First-principles data

According to rMS-RPBEl, tetragonal Sn5Pb3S2Se2Te4 (I4mm, No. 107) (remark: doubtful: it includes the strain energy of another functional's geometry) has an energy of mixing from Pb4SSeTe2 and Sn4SSeTe2 in the P4mm structure of -5.165 meV/atom.